Ag3I2Cl in P3m1 by r²SCAN+rVV10 → unit cell volume (6 atoms) 189.3 Å³
La2Co4GaGe3 in P-4m2 by r2SCAN → unit cell volume 173.1 Å³, number of formula units Z 1
Ga4C3 in C2/m by r2SCAN (remark: doubtful: two programs disagree under PBEsol) → volume of the unit cell 173.1 Å³, number of atoms in the cell 14
tantalum(IV) sulfide in R-3m by r²SCAN+rVV10 → unit cell volume (hexagonal axes) 178.8 Å³, number of formula units Z 3
Sb5As3 in R3m by PBE → cell volume (hexagonal axes, Z = 3) 683.1 Å³
Ti5NbIr6 in Immm by r²SCAN+rVV10 → cell volume (24 atoms) 356.7 Å³
SnGe7Si4 in P3m1 by PET-MAD-S 1.6 (machine-learned potential) → unit cell volume 274.5 Å³, number of atoms in the cell 12
LaNi2O4 in I41/a by r2SCAN → unit-cell volume (28 atoms) 325.3 Å³
α-Sm in R-3m by HSEsol → unit cell volume (hexagonal axes, 9 atoms) 298.9 Å³
Pr5C2Cl9 in P-1 by r2SCAN → cell volume (32 atoms) 781.1 Å³
IrAsSe in P213 by r²SCAN+rVV10 → cell volume 211.1 Å³, number of formula units Z 4, volume per atom 17.59 Å³
Ta4Nb2C3 in P31m by TM → unit cell volume (Z = 1) 124.1 Å³
Sc4In3GaO12 in P-1 by r2SCAN → cell volume V 229.1 Å³, number of formula units Z 1
Rb2PdC2 in P-3m1 by HSE06 → volume of the conventional unit cell 134.5 Å³, number of atoms in the cell 5, volume per atom 26.89 Å³
silicon disulfide in P42/nmc by LDA → unit cell volume (6 atoms) 118.8 Å³
Y3InS6 in Cmc21 by HSE06 → unit-cell volume (40 atoms) 938.7 Å³
NaBaLaTeO6 in F-43m by r²SCAN+D4 → cell volume V (Z = 4) 540.5 Å³
Sr2MgUO6 in P21/c by r2SCAN → unit cell volume (Z = 2) 275.8 Å³, volume per atom 13.79 Å³
orthorhombic La2TiO5 by PBE → volume of the conventional unit cell (32 atoms) 502.0 Å³, volume per atom 15.69 Å³
nickel monosilicide in F-43m by MACE-MPA-0 (machine-learned potential) → cell volume 137.0 Å³, number of formula units Z 4
CdCr2Te4 in Fd-3m by PBEsol → unit cell volume 1514 Å³, number of formula units Z 8
Al2InGaAsSb3 in Amm2 by HSE06 → conventional cell volume 464.3 Å³, number of atoms in the cell 16
Ti10FeCo in I4/mmm by r2SCAN → cell volume 378.5 Å³, number of atoms in the cell 24, volume per atom 15.77 Å³
Sn3SSe2 in I4/mmm by PET-OMat-S (machine-learned potential) → cell volume V 322.4 Å³, number of atoms in the cell 12
Ti in Im-3m by r2SCAN → volume of the unit cell (2 atoms) 34.42 Å³
Gd2Co3Zn9 in Cmcm by PBE+U → cell volume V (Z = 4) 895.4 Å³
FrPbF3 in Pm-3m by r²SCAN+rVV10 → volume of the unit cell (5 atoms) 112.0 Å³, volume per atom 22.40 Å³
TaW2 in P-3m1 by PBE → unit cell volume 50.09 Å³, number of atoms in the cell 3
Li6AsF3 in P4/nmm by r2SCAN → cell volume V 243.8 Å³, number of atoms in the cell 20
lithium aluminum oxide in I-42d by MACE-MPA-0 (machine-learned potential) → unit cell volume (16 atoms) 168.6 Å³, volume per atom 10.54 Å³
Ca2Mn3O8 in R-3m by r2SCAN → volume of the conventional unit cell (hexagonal axes) 450.8 Å³, number of atoms in the cell 39
La3O3(BO3) in Amm2 by r2SCAN → volume of the unit cell 318.4 Å³, number of atoms in the cell 20